Simulation summary

## ZnAg$_{2}$Ba$_{3}$ [Pnma]
r²SCAN results
energy above hull (E$_{hull}$): 26 meV atom⁻¹
cohesive energy: 2.44 eV atom⁻¹
electronic density of states at the Fermi level N(E$_{F}$): 0.76 per eV per atom
γ$_{bare}$: 10.74 mJ/(mol K²)
density ρ: 5.22 g/cc

## Ir5Ga4Al [P4/mmm]
r²SCAN results
energy above hull (E$_{hull}$): 12 meV atom⁻¹
cohesive energy: 5.61 eV atom⁻¹
electronic density of states at the Fermi level N(E$_{F}$): 0.36 per eV per atom
γ$_{bare}$: 8.4 mJ/(mol K²)
density ρ: 15.27 g/cc
formation energy E$_{f}$ calculated with spin–orbit coupling (SOC): -0.520 eV atom⁻¹

## Zr$_{5}$P$_{2}$Se$_{4}$ [R$\bar{3}$m]
r2SCAN+rVV10 results
energy above hull (E$_{hull}$): 56 meV atom⁻¹
cohesive energy: 5.91 eV atom⁻¹
electronic density of states at the Fermi level N(E$_{F}$): 0.27 per eV per atom
γ$_{bare}$: 7.0 mJ/(mol K²)
density ρ: 6.05 g/cc

## IrNiMg$_{2}$As$_{2}$ [Ibam]
r²SCAN results
energy above hull (E$_{hull}$): 91 meV atom⁻¹
cohesive energy: 3.94 eV atom⁻¹
electronic density of states at the Fermi level N(E$_{F}$): 0.36 per eV per atom
γ$_{bare}$: 5.16 mJ/(mol K²)
density ρ: 7.64 g/cc
formation energy E$_{f}$ calculated with spin–orbit coupling (SOC): -0.447 eV atom⁻¹